Computed values

r²SCAN, harmonic run on La2Sn2O7 [P21/c, #14] finished: lowest Γ-point optical phonon frequency (r2SCAN, negative if imaginary) = -54 1/cm, r2SCAN maximum zone-center phonon frequency without the nonanalytic correction = 828 1/cm, lowest r2SCAN phonon frequency at zone-boundary points q = G/2 (negative if imaginary) = -77 1/cm, largest imaginary phonon frequency (r2SCAN, given as negative, 0 if none) = -77 1/cm, highest phonon frequency calculated with r2SCAN = 835 1/cm
r²SCAN, harmonic run on PbHf(BO3)2 [R-3, #148] finished: lowest Γ-point optical phonon frequency (r2SCAN, negative if imaginary) = 71 1/cm, r2SCAN maximum zone-center phonon frequency without the nonanalytic correction = 1250 1/cm, lowest r2SCAN phonon frequency at zone-boundary points q = G/2 (negative if imaginary) = 38 1/cm, largest imaginary phonon frequency (r2SCAN, given as negative, 0 if none) = 0 1/cm, highest phonon frequency calculated with r2SCAN = 1373 1/cm, r2SCAN phonon frequency averaged over all modes = 489 1/cm